| Crystal | Symmetry | Case | Theory | Remark | Result |
|---|---|---|---|---|---|
| Sr₂CuGaO₃S | P4/nmm, No. 129 | F substitutional on S | HSE | further charges may be stable | transition level (−/+) above E_v 1.19 eV; transition level (−/+) below E_c 0.87 eV |
| brannerite-type zinc metavanadate | C2/m, No. 12 | Ho substitutional on Zn | HSE | 4f levels left out | donor level (0/+) above E_v 2.48 eV; donor level (0/+) below E_c 1.51 eV |